First-principles data

Q: What does r2SCAN+rVV10 shifted to the HSE06 gap give for monoclinic Cs<sub>3</sub>Pm<sub>2</sub>TmTe<sub>6</sub> [C2/m, monoclinic]?
A: The n(589 nm, E ⊥ ab) is 2.63, the RI at 589 nm (along b) is 2.86 and the a-axis refractive index at 589 nm is 2.86.

Q: What does r2SCAN with HSE06 band edges give for magnesium replacing aluminum in monoclinic Al<sub>4</sub>GeO<sub>8</sub> [C2/m, monoclinic] (Wyckoff 4i, at 0.24 0 0.64 in direct coordinates) (remark: further charges may be stable)?
A: The zero-phonon line for electron capture in charge state 0 is 4.25 eV, the Franck–Condon shift for electron capture at charge 0 is 1.34 eV, the average phonon energy for electron capture in charge state 0 is 73 meV, the lower-bound Huang-Rhys factor for capture of an electron by the defect with charge 0 is 18.4, the classical ΔE<sub>b</sub> for nonradiative electron capture at charge 0 is 1.57 eV and the luminescence peak if a centre of charge 0 captures an electron radiatively is 2.91 eV.

Q: What does r2SCAN+rVV10 give for rhombohedral YCd<sub>2</sub>AsO<sub>6</sub> [R3, rhombohedral]?
A: The mean atomic volume is 12.0 Å³ per atom.

Q: What does DFT (r2SCAN) give for tetragonal LiTlPdF6 [P42nm]?
A: The avg. spin mag. moment per Pd (own + induced) is 2 μB.

Q: What does DFT (r2SCAN) give for CaLaRhCu [Amm2]?
A: The volume-specific absorption cross-section σ<sub>abs</sub>/V of a small sphere in H₂O (400–700 nm) is 20 μm²/μm³ and the volume-specific absorption cross-section σ<sub>abs</sub>/V of a small sphere in H₂O (700–1350 nm) is 5.3 μm²/μm³.

Task: estimate the r2SCAN+rVV10 result for C18F16 [P-1].
Answer: mean net atomic charge of C from Bader analysis 0.59 e and mean net atomic charge of F from Bader analysis -0.66 e

Task: estimate the hybrid DFT (HSE06) result for chlorine replacing carbon in 3C-silicon carbide [F-43m, cubic] (remark: further charges may be stable).
Answer: ZPL energy for hole capture by the +2 charge state 1.39 eV, relaxation energy for hole capture in charge state +2 0.13 eV, E<sub>em</sub> (radiative h⁺ capture, initial charge +2) 1.27 eV and emission bandwidth at 300 K for hole capture by a center of charge +2 0.19 eV

Q: What does r2SCAN+rVV10 give for monoclinic C<sub>12</sub>H<sub>12</sub>NO<sub>2</sub>P [P2<sub>1</sub>, monoclinic]?
A: The mean atomic volume is 9.7 Å³ per atom.

Q: What does r2SCAN+rVV10 give for orthorhombic SrSc<sub>2</sub>Te<sub>4</sub> [Cmcm, orthorhombic]?
A: The VB1–VB2 splitting is 0.04 eV.

Q: What does DFT (r2SCAN) give for monoclinic Na4IrSbO6 [C2]?
A: The average electron effective mass is 0.50 m₀.

Task: estimate the DD-RSH-CAM with spin-orbit coupling result for orthorhombic AuAlTe<sub>2</sub> [Ibam, orthorhombic].
Answer: computed energy by which the lowest direct gap exceeds the band gap with the DD-RSH-CAM functional 0.00 eV

Q: What does r2SCAN+U give for tetragonal NiGaF<sub>5</sub> [I-42d, tetragonal]?
A: The volumetric mass density is 4.80 g/cm^3 and the decomposition energy ΔE<sub>d</sub> (compound minus competing phases) is 36 meV/atom.